N12 predicts that Au2GaTe3 in Cc has a volume of 29.8 Å³/atom. r2SCAN+D3(BJ) predicts that SO2 in Aea2 (uniaxially strained by -1% along [010]) has a directional harmonic mean hole mass ⟨1/m_h*⟩⁻¹ of 1.823 m_0, an energy difference ΔE with respect to the unstrained lattice of 0.206 meV per atom and a uniaxial stress (tension positive) of -0.175 GPa. MACE-MPA-0 (machine-learned potential) gives MgCu2SiSTe3 in Cm (remark: without LO-TO splitting) a top zone-centre optical mode of 381 cm⁻¹. r2SCAN meta-GGA predicts that La2NiPd3Sn4 in P-4m2 has an abs. cross section per particle volume (small sphere in water, 400–700 nm) of 23 μm²/μm³ and an abs. cross section per particle volume (small sphere in water, 700–1350 nm) of 7.5 μm²/μm³. rev-vdW-DF2 predicts that ZrSnSe4 in Cmc21 has a crystallographic density D_x of 5.49 g/cc and an E_hull (compound itself excluded from the hull) of 47 meV per atom. r2SCAN meta-GGA gives Mg5PdAu2 in Pbam an electronic density of states at the Fermi level N(E_F) of 0.34 per eV per atom. r2SCAN meta-GGA predicts that As at the Ti position (As(Ti)) in delta′-Ti2N in I41/amd (substitution level 1/20) has a substitutional energy of 3.31 eV. DFT (PBEsol) predicts that FePt4Zn in P4/mmm ((001) biaxial strain, ε = -4.5%) has a cell parameter a of 2.621 angstrom, a c-axis lattice parameter of 11.87 angstrom, a crystallographic density D_x of 18.36 g/cc, a mean nearest-neighbour distance of 2.621 angstrom, a maximum distance from Zn to its first-shell neighbors of 2.669 angstrom and a perpendicular strain ε_⊥ along the (001) normal of 5.476 %.